Computed values

RPBE run on zircon-type ErVO4 finished: unit-cell volume = 328.8 Å³, number of atoms in the cell = 24
DFT-PBE run on CaPb2PSb in P3m1 finished: conventional cell volume = 159.5 Å³, number of formula units Z = 1
r²SCAN+rVV10 run on potassium strontium magnesium antimonide K2SrMgSb2 in Pmc2_1 finished: unit-cell volume = 399.7 Å³, number of formula units Z = 2, volume per atom = 33.31 Å³
PET-OMAD-S (machine-learned potential) run on indium gallium antimonide In2GaSb3 in I-4m2 finished: volume of the unit cell (Z = 2) = 390.1 Å³
PET-OMat-S (machine-learned potential) run on Ba2CuAl intermetallic in R3m finished: unit cell volume (hexagonal axes, 12 atoms) = 485.9 Å³
Hartree-Fock run on Zn6PbS6Se in R3m finished: unit cell volume (hexagonal axes, 42 atoms) = 1016 Å³, volume per atom = 24.19 Å³
DFT-PBEsol run on magnesium vanadium oxide Mg5VO6 in C2/m finished: unit-cell volume (24 atoms) = 225.6 Å³
SevenNet-0 (machine-learned potential) run on bcc Sc finished: unit cell volume (2 atoms) = 49.66 Å³
hybrid DFT (HSE06) run on Ca4Sn2S3O5 in Pm finished: unit cell volume = 244.3 Å³, number of atoms in the cell = 14, volume per atom = 17.45 Å³
DFT-PBEsol run on GeSn8C in Imm2 finished: volume of the conventional unit cell = 594.3 Å³, number of atoms in the cell = 20, volume per atom = 29.72 Å³
DFT (r2SCAN) run on NaBO2 in R-3c finished: volume of the unit cell (hexagonal axes, 72 atoms) = 772.6 Å³, volume per atom = 10.73 Å³
SevenNet-0 (machine-learned potential) run on potassium calcium bismuth arsenide K2Ca2BiAs in P4mm finished: unit cell volume = 224.6 Å³, number of atoms in the cell = 6
DFT-PBEsol run on tetragonal rutile VO2 finished: volume of the conventional unit cell (Z = 2) = 57.76 Å³, volume per atom = 9.626 Å³
DFT-PBE run on indium aluminum nitride InAl2N3 in P3m1 finished: unit cell volume = 74.07 Å³, number of atoms in the cell = 6, volume per atom = 12.35 Å³
r²SCAN+U run on SrMn2O6 in P-31m finished: unit cell volume (9 atoms) = 113.0 Å³, volume per atom = 12.55 Å³
DFT (r2SCAN) run on Zn5Hg2SeTe6 in Imm2 finished: volume of the conventional unit cell = 823.5 Å³, number of formula units Z = 2, volume per atom = 29.41 Å³